Computed values

Crystal	Space group	Method	Remark	Result
LaPt<sub>2</sub>Sn<sub>2</sub>	P2<sub>1</sub>/m	r2SCAN meta-GGA	-	magnetic moment 0.00 μB per formula unit
Ga2GeBr8	C2/m	rev-vdW-DF2	-	total spin moment 0.00 μB/formula unit
V<sub>4</sub>FeZn	P4/mmm	r2SCAN meta-GGA	doubtful	net magnetic moment 0.26 μB/formula unit
Cs3FeO3	P21/c	HSE06 hybrid DFT	-	net magnetic moment 0.00 μB/formula unit
α-nickel sulphide	P6<sub>3</sub>/mmc	DFT-LDA	-	total magnetic moment 0.00 μB per formula unit
IrCo3	Cmmm	DFT (PBEsol)	-	total spin moment 4.78 μB per formula unit
Li<sub>3</sub>SbNi<sub>2</sub>O<sub>6</sub>	C2/c	LDA+U	another spin order may be lower	magnetic moment 4.00 μB per formula unit
IrCoSi	Pm	DFT (PBEsol)	-	total spin moment 0.28 μB/formula unit
La<sub>4</sub>CoPdN<sub>4</sub>	Cmmm	DFT-LDA	another spin order may be lower	magnetic moment 1.35 μB/formula unit
GdKSe<sub>2</sub>	R-3m	r2SCAN meta-GGA	other calculations of this phase find no net moment	net moment per formula unit 7.0 μB
BaSiBi	Cmcm	r2SCAN meta-GGA	-	magnetic moment per formula unit 0.00 μB
Na11Tl3Mn2O9	P3	r2SCAN meta-GGA	another spin order may be lower	magnetic moment 10.0 μB/formula unit
Ba<sub>4</sub>Ir<sub>2</sub>O<sub>9</sub>	P-3m1	r2SCAN meta-GGA	the magnetic order is undecided	net magnetic moment 4.00 μB/formula unit
Hf<sub>2</sub>AsO<sub>2</sub>	I4/mmm	r2SCAN meta-GGA	-	total spin moment 0.00 μB per formula unit
CoCu<sub>2</sub>	P-62m	AM05	another spin order may be lower	magnetic moment 1.61 μB/formula unit
Li3Ni3MnO8	C2/m	r2SCAN meta-GGA	the magnetic order is undecided	magnetic moment per formula unit 0.00 μB